1. rhombohedral silver fulminate (AgCNO): r2SCAN meta-GGA electrons per atom (filled shells, Ag 4d) 9.8, band centre from the valence band top (filled shells, Ag 4d) -2.69 eV, electrons per atom (filled shells, C 2p) 2.8, band centre from the valence band top (filled shells, C 2p) -3.64 eV, electrons per atom (filled shells, O 2p) 4.5, band centre from the valence band top (filled shells, O 2p) -4.48 eV
2. ZnSbF7 (space group Imma): r2SCAN meta-GGA electrons per atom (filled shells, Zn 3d) 9.9, band centre from the valence band top (filled shells, Zn 3d) -3.10 eV, electrons per atom (filled shells, Sb 5s) 0.6, band centre from the valence band top (filled shells, Sb 5s) -8.42 eV, electrons per atom (filled shells, Sb 5p) 0.8, band centre from the valence band top (filled shells, Sb 5p) -5.10 eV
3. rhombohedral Nb3Si(PO4)6 (space group R3): r2SCAN meta-GGA electrons per atom (filled shells, O 2p) 4.8, band centre from the valence band top (filled shells, O 2p) -6.25 eV
4. tetragonal Rb2USCl5 (space group I4mm): r2SCAN+U electrons per atom (filled shells, Rb 4p) 6.0, band centre from the valence band top (filled shells, Rb 4p) -9.65 eV, electrons per atom (filled shells, U 6d) 2.6, electrons per atom (filled shells, U 5f) 2.7, band centre from the valence band top (filled shells, U 5f) -0.81 eV, electrons per atom (filled shells, S 3p) 4.5
5. orthorhombic NdPtAl (space group Pnma): r2SCAN meta-GGA electrons per atom (filled shells, Nd 5d) 2.2, band centre from the Fermi level (filled shells, Nd 5d) -2.71 eV, electrons per atom (filled shells, Pt 5d) 9.0, band centre from the Fermi level (filled shells, Pt 5d) -3.83 eV, electrons per atom (filled shells, Al 3p) 2.1, band centre from the Fermi level (filled shells, Al 3p) -2.93 eV
6. orthorhombic Cu6AgGa6 (space group Immm): r2SCAN meta-GGA electrons per atom (filled shells, Ga 4p) 2.4, band centre from the Fermi level (filled shells, Ga 4p) -4.13 eV
7. rhombohedral Zr2WAl3 (space group R-3m): r2SCAN meta-GGA electrons per atom (filled shells, Zr 4d) 3.0, band centre from the Fermi level (filled shells, Zr 4d) -1.71 eV, electrons per atom (filled shells, W 5d) 5.2, band centre from the Fermi level (filled shells, W 5d) -1.99 eV, electrons per atom (filled shells, Al 3p) 2.3, band centre from the Fermi level (filled shells, Al 3p) -3.26 eV
8. Ti2FeP (space group P21/m): r2SCAN meta-GGA electrons per atom (filled shells, Ti 3d) 3.0, band centre from the Fermi level (filled shells, Ti 3d) -1.81 eV, electrons per atom (filled shells, Fe 3d) 6.9, band centre from the Fermi level (filled shells, Fe 3d) -2.21 eV, electrons per atom (filled shells, P 3p) 3.9, band centre from the Fermi level (filled shells, P 3p) -4.52 eV
9. tetragonal RbBaBiO4 (space group I4mm): r2SCAN meta-GGA electrons per atom (filled shells, Bi 6p) 1.1, band centre from the valence band top (filled shells, Bi 6p) -3.48 eV, electrons per atom (filled shells, O 2p) 5.1, band centre from the valence band top (filled shells, O 2p) -1.28 eV
10. Ti2NbCu (space group P4/mmm): r2SCAN meta-GGA electrons per atom (filled shells, Ti 3d) 2.9, band centre from the Fermi level (filled shells, Ti 3d) -1.39 eV, electrons per atom (filled shells, Nb 4d) 4.6, band centre from the Fermi level (filled shells, Nb 4d) -1.56 eV, electrons per atom (filled shells, Cu 3d) 9.6, band centre from the Fermi level (filled shells, Cu 3d) -3.44 eV
11. monoclinic Ba5Al2Ge7 (space group C2/m): r2SCAN meta-GGA electrons per atom (filled shells, Ba 5p) 6.0, band centre from the Fermi level (filled shells, Ba 5p) -14.01 eV, electrons per atom (filled shells, Al 3p) 2.3, band centre from the Fermi level (filled shells, Al 3p) -3.73 eV, electrons per atom (filled shells, Ge 4s) 1.5, band centre from the Fermi level (filled shells, Ge 4s) -8.29 eV
12. monoclinic C4H12N12Na2O6 (space group C2/m): r2SCAN+rVV10 electrons per atom (filled shells, H 1s) 0.4, band centre from the valence band top (filled shells, H 1s) -6.70 eV
13. triclinic K2Mo2O7 (space group P-1): r2SCAN meta-GGA electrons per atom (filled shells, K 3p) 6.0, band centre from the valence band top (filled shells, K 3p) -10.72 eV, electrons per atom (filled shells, Mo 4d) 3.4, band centre from the valence band top (filled shells, Mo 4d) -3.52 eV, electrons per atom (filled shells, O 2p) 4.8, band centre from the valence band top (filled shells, O 2p) -1.78 eV
14. Sr2PdPt4As3 (space group P-4m2): r2SCAN meta-GGA electrons per atom (filled shells, Pd 4d) 9.5, band centre from the Fermi level (filled shells, Pd 4d) -2.49 eV, electrons per atom (filled shells, Pt 5d) 9.0, band centre from the Fermi level (filled shells, Pt 5d) -3.48 eV, electrons per atom (filled shells, As 4s) 1.7, band centre from the Fermi level (filled shells, As 4s) -11.85 eV
15. orthorhombic Sc2IrCuGa4 (space group Amm2): r2SCAN meta-GGA electrons per atom (filled shells, Ga 4s) 1.1, band centre from the Fermi level (filled shells, Ga 4s) -6.97 eV, electrons per atom (filled shells, Ga 4p) 2.4, band centre from the Fermi level (filled shells, Ga 4p) -3.38 eV
16. tetragonal Ac2BiN (space group P4/nmm): r2SCAN+rVV10 electrons per atom (filled shells, Ac 6d) 1.6, band centre from the valence band top (filled shells, Ac 6d) -2.35 eV, electrons per atom (filled shells, Ac 5f) 0.4, band centre from the valence band top (filled shells, Ac 5f) -2.37 eV, electrons per atom (filled shells, Bi 6s) 1.6, band centre from the valence band top (filled shells, Bi 6s) -9.92 eV